Simulation summary

| compound | symmetry | functional | effective mass of electrons [m0] |
|---|---|---|---|
| triclinic Cu2Zn3As4O16 | #1 | r²SCAN | 7.10 |
| orthorhombic KNaSiF6 (sodium potassium fluorosilicate) | #62 | r²SCAN | 0.59 |